DFT results

Crystal	Symmetry	Method	Remark	Result
hexagonal Ge3Si	P-6m2	Tersoff (force field)	-	unit cell volume 175.5 Å³; number of formula units Z 2; volume per atom 21.94 Å³
hexagonal Fe3Zn	P-6m2	PBEsol	-	unit cell volume 42.31 Å³; number of atoms in the cell 4; volume per atom 10.58 Å³
HfMn6Sn6	P6/mmm	r2SCAN	doubtful	unit cell volume 245.0 Å³; number of formula units Z 1; volume per atom 18.84 Å³
bcc Sr	-	r2SCAN	-	unit cell volume (2 atoms) 111.4 Å³
trigonal SiONH	P32	HSE06	-	unit cell volume 126.1 Å³; number of formula units Z 3; volume per atom 10.51 Å³
rhombohedral SbN9	R-3	r2SCAN+D3(BJ)	-	unit cell volume (hexagonal axes, Z = 6) 841.4 Å³
tetragonal Y3Sc2In2N7	I4/mmm	r2SCAN	-	unit cell volume 372.0 Å³; number of formula units Z 2
orthorhombic Cs5RbAu6	Immm	r2SCAN	-	unit cell volume (Z = 2) 919.4 Å³
AlCu	R-3m	PBEsol	-	unit cell volume (hexagonal axes) 79.93 Å³; number of formula units Z 3
vacancy-ordered double perovskite Cs2TiCl6	-	r2SCAN	-	unit cell volume (Z = 4) 1101 Å³; volume per atom 30.60 Å³
Na2MoO2S2	C2/c	PBEsol	doubtful: it relaxed to a cell whose proportions differ from the given one's by over 8%	unit cell volume (28 atoms) 555.5 Å³
K2MgGeTe4	I-42m	PBEsol	-	unit cell volume 510.1 Å³; number of formula units Z 2
tetragonal Fe2NiPd	I4/mmm	r2SCAN	-	unit cell volume (8 atoms) 99.76 Å³
CsZr2Nb14V9Cr12Si6Te2	P-6m2	r2SCAN	-	unit cell volume (46 atoms) 753.9 Å³; volume per atom 16.39 Å³
monoclinic Ag3Au8	C2/m	r2SCAN	-	unit cell volume 383.9 Å³; number of atoms in the cell 22
MnRu2Bi	Fm-3m	HSE06	-	unit cell volume 252.9 Å³; number of atoms in the cell 16
tetragonal Sc5RhNi4	P4/mmm	PBEsol	-	unit cell volume (Z = 1) 154.0 Å³
orthorhombic ScWPt2	Amm2	MACE-MPA-0 (machine-learned potential)	-	unit cell volume 132.8 Å³; number of atoms in the cell 8
cubic MoC	Fm-3m	r2SCAN	-	unit cell volume (8 atoms) 82.87 Å³
cubic LiRhGa2	Fm-3m	PBEsol	-	unit cell volume (Z = 4) 214.4 Å³
orthorhombic TaVWN3	Amm2	r2SCAN	-	unit cell volume (12 atoms) 119.0 Å³; volume per atom 9.913 Å³
orthorhombic RbKIn2PbSn	Imm2	MS-PBEl	-	unit cell volume 886.7 Å³; number of atoms in the cell 24
PbSi5	C2/m	optB88-vdW	-	unit cell volume (Z = 4) 559.1 Å³; volume per atom 23.30 Å³
tetragonal RbLiWO4	I-4	r2SCAN	-	unit cell volume 261.1 Å³; number of formula units Z 2